DFT results

When a Mg-for-Cu substitution in Cu3 P1 Se4 (space group Pmn21) (site 2a at 0 0.15 0, in the growth that favours it most) is calculated with r²SCAN with HSE06 band edges (remark: further charges may be stable), the energy of formation for net charge +1 with the electron chemical potential at the VBM is 0.52 eV.
We ran r²SCAN with HSE06 band edges on O vacancy in X2-Y2SiO5 (space group C2/c) (site 8f at 0.09 0.5 0.14, in the growth that favours it most) (remark: further charges may be stable) and found that its energy of formation for net charge +2 with the electron chemical potential at the VBM is -6.00 eV, its energy of formation for net charge +1 with the electron chemical potential at the VBM is -2.00 eV, its energy of formation for net charge 0 with the electron chemical potential at the VBM is 1.24 eV, its energy of formation for net charge -1 with the electron chemical potential at the VBM is 7.29 eV and its energy of formation for net charge -2 with the electron chemical potential at the VBM is 13.75 eV.